- CaBa2C6O6N6 in #148, holes: r2SCAN + spin-orbit coupling (remark: The holes are so heavy that they may hop rather than move in bands, which the calculation assumes) Seebeck coefficient at 900 K and a carrier concentration of 1e+18 cm⁻³ 852 μV/K, Seebeck coefficient at 900 K and a carrier concentration of 1e+19 cm⁻³ 653 μV/K, Seebeck coefficient at 900 K and a carrier concentration of 1e+20 cm⁻³ 455 μV/K, Seebeck coefficient at 900 K and a carrier concentration of 1e+21 cm⁻³ 256 μV/K
- Ta2BaO6 in #55, conduction electrons: HSE06 + spin-orbit coupling Seebeck coefficient at 900 K and a carrier concentration of 1e+18 cm⁻³ -725 μV/K, Seebeck coefficient at 900 K and a carrier concentration of 1e+19 cm⁻³ -527 μV/K, Seebeck coefficient at 900 K and a carrier concentration of 1e+20 cm⁻³ -330 μV/K, Seebeck coefficient at 900 K and a carrier concentration of 1e+21 cm⁻³ -148 μV/K
- SrP3 in #12, conduction electrons: r2SCAN + spin-orbit coupling (remark: The undoped crystal's own electrons and holes change the coefficient by 10 μV/K or more up to 10¹⁸ per cm³ at 600 K and up to 10¹⁹ at 900 K, and the second set's often at heavier doping and lower temperature too. Those values hang on the gap, and on giving electrons and holes the same relaxation time. r2SCAN usually makes a gap too narrow. HSE06 gives these bands a gap of 0.96 eV) Seebeck coefficient at 900 K and a carrier concentration of 1e+18 cm⁻³ -148 μV/K, Seebeck coefficient at 900 K and a carrier concentration of 1e+19 cm⁻³ -339 μV/K, Seebeck coefficient at 900 K and a carrier concentration of 1e+20 cm⁻³ -234 μV/K, Seebeck coefficient at 900 K and a carrier concentration of 1e+21 cm⁻³ -80 μV/K
- RbLu(SO4)2 in P2/c, holes: HSE06 + spin-orbit coupling (remark: The holes are so heavy that they may hop rather than move in bands, which the calculation assumes) Seebeck coefficient at 900 K and a carrier concentration of 1e+18 cm⁻³ 879 μV/K, Seebeck coefficient at 900 K and a carrier concentration of 1e+19 cm⁻³ 681 μV/K, Seebeck coefficient at 900 K and a carrier concentration of 1e+20 cm⁻³ 482 μV/K, Seebeck coefficient at 900 K and a carrier concentration of 1e+21 cm⁻³ 284 μV/K
- SiC2N4 in #224, holes: r2SCAN + spin-orbit coupling Seebeck coefficient at 900 K and a carrier concentration of 1e+18 cm⁻³ 804 μV/K, Seebeck coefficient at 900 K and a carrier concentration of 1e+19 cm⁻³ 606 μV/K, Seebeck coefficient at 900 K and a carrier concentration of 1e+20 cm⁻³ 407 μV/K, Seebeck coefficient at 900 K and a carrier concentration of 1e+21 cm⁻³ 208 μV/K
- TaBiF8 in #11, conduction electrons: HSE06 + spin-orbit coupling Seebeck coefficient at 900 K and a carrier concentration of 1e+18 cm⁻³ -760 μV/K, Seebeck coefficient at 900 K and a carrier concentration of 1e+19 cm⁻³ -562 μV/K, Seebeck coefficient at 900 K and a carrier concentration of 1e+20 cm⁻³ -364 μV/K, Seebeck coefficient at 900 K and a carrier concentration of 1e+21 cm⁻³ -167 μV/K
- BaSr2(AsO4)2 in R-3m, electrons: r2SCAN + spin-orbit coupling Seebeck coefficient at 900 K and a carrier concentration of 1e+18 cm⁻³ -528 μV/K, Seebeck coefficient at 900 K and a carrier concentration of 1e+19 cm⁻³ -331 μV/K, Seebeck coefficient at 900 K and a carrier concentration of 1e+20 cm⁻³ -151 μV/K
- CaYCuTe3 in P21/m, holes: r2SCAN + spin-orbit coupling (remark: The undoped crystal's own electrons and holes change the coefficient by 10 μV/K or more up to 10¹⁸ per cm³ at 600 K and up to 10¹⁹ at 900 K, and the second set's often at heavier doping and lower temperature too. Those values, of which some even have their sign reversed, hang on the gap, and on giving electrons and holes the same relaxation time. r2SCAN usually makes a gap too narrow. HSE06 gives these bands a gap of 0.92 eV) Seebeck coefficient at 900 K and a carrier concentration of 1e+18 cm⁻³ -59 μV/K, Seebeck coefficient at 900 K and a carrier concentration of 1e+19 cm⁻³ 251 μV/K, Seebeck coefficient at 900 K and a carrier concentration of 1e+20 cm⁻³ 238 μV/K, Seebeck coefficient at 900 K and a carrier concentration of 1e+21 cm⁻³ 73 μV/K
- α-LaB3O6, holes: HSE06 + spin-orbit coupling Seebeck coefficient at 900 K and a carrier concentration of 1e+18 cm⁻³ 808 μV/K, Seebeck coefficient at 900 K and a carrier concentration of 1e+19 cm⁻³ 610 μV/K, Seebeck coefficient at 900 K and a carrier concentration of 1e+20 cm⁻³ 411 μV/K, Seebeck coefficient at 900 K and a carrier concentration of 1e+21 cm⁻³ 211 μV/K
- GaZn2AgTe4 in #121, holes: r2SCAN + spin-orbit coupling Seebeck coefficient at 900 K and a carrier concentration of 1e+18 cm⁻³ 612 μV/K, Seebeck coefficient at 900 K and a carrier concentration of 1e+19 cm⁻³ 418 μV/K, Seebeck coefficient at 900 K and a carrier concentration of 1e+20 cm⁻³ 230 μV/K, Seebeck coefficient at 900 K and a carrier concentration of 1e+21 cm⁻³ 92 μV/K
- Ca4O3F2 in #12, conduction electrons: r2SCAN + spin-orbit coupling Seebeck coefficient at 900 K and a carrier concentration of 1e+18 cm⁻³ -602 μV/K, Seebeck coefficient at 900 K and a carrier concentration of 1e+19 cm⁻³ -406 μV/K, Seebeck coefficient at 900 K and a carrier concentration of 1e+20 cm⁻³ -226 μV/K, Seebeck coefficient at 900 K and a carrier concentration of 1e+21 cm⁻³ -93 μV/K
- CuCaTeF in #129, holes: r2SCAN + spin-orbit coupling Seebeck coefficient at 900 K and a carrier concentration of 1e+18 cm⁻³ 692 μV/K, Seebeck coefficient at 900 K and a carrier concentration of 1e+19 cm⁻³ 494 μV/K, Seebeck coefficient at 900 K and a carrier concentration of 1e+20 cm⁻³ 303 μV/K, Seebeck coefficient at 900 K and a carrier concentration of 1e+21 cm⁻³ 138 μV/K
- Pb2HF10P in #2, holes: r2SCAN + spin-orbit coupling Seebeck coefficient at 900 K and a carrier concentration of 1e+18 cm⁻³ 781 μV/K, Seebeck coefficient at 900 K and a carrier concentration of 1e+19 cm⁻³ 582 μV/K, Seebeck coefficient at 900 K and a carrier concentration of 1e+20 cm⁻³ 384 μV/K, Seebeck coefficient at 900 K and a carrier concentration of 1e+21 cm⁻³ 188 μV/K
- Ag3TaSe2S2 in Cmm2, holes: r2SCAN + spin-orbit coupling Seebeck coefficient at 900 K and a carrier concentration of 1e+18 cm⁻³ 728 μV/K, Seebeck coefficient at 900 K and a carrier concentration of 1e+19 cm⁻³ 530 μV/K, Seebeck coefficient at 900 K and a carrier concentration of 1e+20 cm⁻³ 334 μV/K, Seebeck coefficient at 900 K and a carrier concentration of 1e+21 cm⁻³ 150 μV/K
- Pb2TmSbO6 in R-3, electrons: hybrid DFT (HSE06) Seebeck coefficient at 900 K and a carrier concentration of 1e+18 cm⁻³ -624 μV/K, Seebeck coefficient at 900 K and a carrier concentration of 1e+19 cm⁻³ -426 μV/K, Seebeck coefficient at 900 K and a carrier concentration of 1e+20 cm⁻³ -234 μV/K, Seebeck coefficient at 900 K and a carrier concentration of 1e+21 cm⁻³ -83 μV/K
- Zr2TiSnO8 in P2, holes: HSE06 + spin-orbit coupling Seebeck coefficient at 900 K and a carrier concentration of 1e+18 cm⁻³ 862 μV/K, Seebeck coefficient at 900 K and a carrier concentration of 1e+19 cm⁻³ 664 μV/K, Seebeck coefficient at 900 K and a carrier concentration of 1e+20 cm⁻³ 466 μV/K, Seebeck coefficient at 900 K and a carrier concentration of 1e+21 cm⁻³ 271 μV/K
- Pt2NiSe6 in #12, conduction electrons: r2SCAN + spin-orbit coupling (remark: The undoped crystal's own electrons and holes change the coefficient by 10 μV/K or more up to 10²⁰ per cm³ at 300 K, up to 10²¹ at 600 K and up to 10²¹ at 900 K, and the second set's often at heavier doping and lower temperature too. Those values hang on the overlap, and on giving electrons and holes the same relaxation time. r2SCAN can close a real gap. HSE06 gives these bands a gap of 0.11 eV) Seebeck coefficient at 900 K and a carrier concentration of 1e+18 cm⁻³ -59 μV/K, Seebeck coefficient at 900 K and a carrier concentration of 1e+19 cm⁻³ -60 μV/K, Seebeck coefficient at 900 K and a carrier concentration of 1e+20 cm⁻³ -71 μV/K, Seebeck coefficient at 900 K and a carrier concentration of 1e+21 cm⁻³ -101 μV/K
- ordered ZnGe0.5Si0.5N2 in #82, holes: r2SCAN + spin-orbit coupling Seebeck coefficient at 900 K and a carrier concentration of 1e+18 cm⁻³ 865 μV/K, Seebeck coefficient at 900 K and a carrier concentration of 1e+19 cm⁻³ 667 μV/K, Seebeck coefficient at 900 K and a carrier concentration of 1e+20 cm⁻³ 469 μV/K, Seebeck coefficient at 900 K and a carrier concentration of 1e+21 cm⁻³ 271 μV/K
- Sc2Se3 in #148, conduction electrons: r2SCAN + spin-orbit coupling (remark: The undoped crystal's own electrons and holes change the coefficient by 10 μV/K or more up to 10¹⁸ per cm³ at 900 K, and the second set's often at heavier doping and lower temperature too. Those values hang on the gap, and on giving electrons and holes the same relaxation time. r2SCAN usually makes a gap too narrow. HSE06 gives these bands a gap of 1.68 eV) Seebeck coefficient at 900 K and a carrier concentration of 1e+18 cm⁻³ -640 μV/K, Seebeck coefficient at 900 K and a carrier concentration of 1e+19 cm⁻³ -558 μV/K, Seebeck coefficient at 900 K and a carrier concentration of 1e+20 cm⁻³ -361 μV/K, Seebeck coefficient at 900 K and a carrier concentration of 1e+21 cm⁻³ -160 μV/K
- rankinite (Ca3Si2O7), conduction electrons: r2SCAN + spin-orbit coupling Seebeck coefficient at 900 K and a carrier concentration of 1e+18 cm⁻³ -559 μV/K, Seebeck coefficient at 900 K and a carrier concentration of 1e+19 cm⁻³ -362 μV/K, Seebeck coefficient at 900 K and a carrier concentration of 1e+20 cm⁻³ -176 μV/K
- DySBr in #59, holes: hybrid DFT (HSE06) Seebeck coefficient at 900 K and a carrier concentration of 1e+18 cm⁻³ 673 μV/K, Seebeck coefficient at 900 K and a carrier concentration of 1e+19 cm⁻³ 475 μV/K, Seebeck coefficient at 900 K and a carrier concentration of 1e+20 cm⁻³ 283 μV/K, Seebeck coefficient at 900 K and a carrier concentration of 1e+21 cm⁻³ 135 μV/K
- SrCaSb in I4/mmm, holes: r2SCAN + spin-orbit coupling (remark: The undoped crystal's own electrons and holes change the coefficient by 10 μV/K or more up to 10¹⁸ per cm³ at 300 K, up to 10²⁰ at 600 K and up to 10²¹ at 900 K, and the second set's often at heavier doping and lower temperature too. Those values, of which some even have their sign reversed, hang on the gap, and on giving electrons and holes the same relaxation time. r2SCAN usually makes a gap too narrow) Seebeck coefficient at 900 K and a carrier concentration of 1e+18 cm⁻³ -197 μV/K, Seebeck coefficient at 900 K and a carrier concentration of 1e+19 cm⁻³ -188 μV/K, Seebeck coefficient at 900 K and a carrier concentration of 1e+21 cm⁻³ 132 μV/K
- LuLaO3 in #167, holes: r2SCAN + spin-orbit coupling Seebeck coefficient at 900 K and a carrier concentration of 1e+18 cm⁻³ 805 μV/K, Seebeck coefficient at 900 K and a carrier concentration of 1e+19 cm⁻³ 606 μV/K, Seebeck coefficient at 900 K and a carrier concentration of 1e+20 cm⁻³ 410 μV/K, Seebeck coefficient at 900 K and a carrier concentration of 1e+21 cm⁻³ 221 μV/K
- RhScTe in #216, conduction electrons: HSE06 + spin-orbit coupling Seebeck coefficient at 900 K and a carrier concentration of 1e+18 cm⁻³ -532 μV/K, Seebeck coefficient at 900 K and a carrier concentration of 1e+19 cm⁻³ -508 μV/K, Seebeck coefficient at 900 K and a carrier concentration of 1e+20 cm⁻³ -314 μV/K, Seebeck coefficient at 900 K and a carrier concentration of 1e+21 cm⁻³ -140 μV/K
- SnGa4Sb2Te in #121, holes: HSE06 + spin-orbit coupling Seebeck coefficient at 900 K and a carrier concentration of 1e+18 cm⁻³ 296 μV/K, Seebeck coefficient at 900 K and a carrier concentration of 1e+19 cm⁻³ 364 μV/K, Seebeck coefficient at 900 K and a carrier concentration of 1e+20 cm⁻³ 190 μV/K, Seebeck coefficient at 900 K and a carrier concentration of 1e+21 cm⁻³ 79 μV/K
- TmAuGe in P63mc, holes: r2SCAN + spin-orbit coupling (remark: The undoped crystal's own electrons and holes change the coefficient by 10 μV/K or more up to 10²⁰ per cm³ at 300 K, up to 10²⁰ at 600 K and up to 10²⁰ at 900 K, and the second set's often at heavier doping and lower temperature too. Those values, of which some even have their sign reversed, hang on the overlap, and on giving electrons and holes the same relaxation time. r2SCAN can close a real gap) Seebeck coefficient at 900 K and a carrier concentration of 1e+18 cm⁻³ -30 μV/K, Seebeck coefficient at 900 K and a carrier concentration of 1e+19 cm⁻³ -29 μV/K, Seebeck coefficient at 900 K and a carrier concentration of 1e+20 cm⁻³ -15 μV/K, Seebeck coefficient at 900 K and a carrier concentration of 1e+21 cm⁻³ 50 μV/K
- Ca3Ge2As4 in #14, holes: hybrid DFT (HSE06) Seebeck coefficient at 900 K and a carrier concentration of 1e+18 cm⁻³ 576 μV/K, Seebeck coefficient at 900 K and a carrier concentration of 1e+19 cm⁻³ 385 μV/K, Seebeck coefficient at 900 K and a carrier concentration of 1e+20 cm⁻³ 204 μV/K, Seebeck coefficient at 900 K and a carrier concentration of 1e+21 cm⁻³ 93 μV/K
- Ba3P2S8 in #164, holes: r2SCAN + spin-orbit coupling Seebeck coefficient at 900 K and a carrier concentration of 1e+18 cm⁻³ 689 μV/K, Seebeck coefficient at 900 K and a carrier concentration of 1e+19 cm⁻³ 491 μV/K, Seebeck coefficient at 900 K and a carrier concentration of 1e+20 cm⁻³ 299 μV/K, Seebeck coefficient at 900 K and a carrier concentration of 1e+21 cm⁻³ 151 μV/K
- ZrLa2O5 in #62, holes: HSE06 + spin-orbit coupling Seebeck coefficient at 900 K and a carrier concentration of 1e+18 cm⁻³ 800 μV/K, Seebeck coefficient at 900 K and a carrier concentration of 1e+19 cm⁻³ 602 μV/K, Seebeck coefficient at 900 K and a carrier concentration of 1e+20 cm⁻³ 404 μV/K, Seebeck coefficient at 900 K and a carrier concentration of 1e+21 cm⁻³ 208 μV/K
- Sr(OH)Cl·4H2O in #2, conduction electrons: HSE06 + spin-orbit coupling Seebeck coefficient at 900 K and a carrier concentration of 1e+18 cm⁻³ -550 μV/K, Seebeck coefficient at 900 K and a carrier concentration of 1e+19 cm⁻³ -353 μV/K, Seebeck coefficient at 900 K and a carrier concentration of 1e+20 cm⁻³ -169 μV/K
- PtNa2H4 in #139, conduction electrons: r2SCAN + spin-orbit coupling Seebeck coefficient at 900 K and a carrier concentration of 1e+18 cm⁻³ -566 μV/K, Seebeck coefficient at 900 K and a carrier concentration of 1e+19 cm⁻³ -369 μV/K, Seebeck coefficient at 900 K and a carrier concentration of 1e+20 cm⁻³ -183 μV/K
- ordered Ba1.5Ca0.5GeO4 in #164, holes: r2SCAN + spin-orbit coupling (remark: The holes are so heavy that they may hop rather than move in bands, which the calculation assumes) Seebeck coefficient at 900 K and a carrier concentration of 1e+18 cm⁻³ 917 μV/K, Seebeck coefficient at 900 K and a carrier concentration of 1e+19 cm⁻³ 719 μV/K, Seebeck coefficient at 900 K and a carrier concentration of 1e+20 cm⁻³ 521 μV/K, Seebeck coefficient at 900 K and a carrier concentration of 1e+21 cm⁻³ 325 μV/K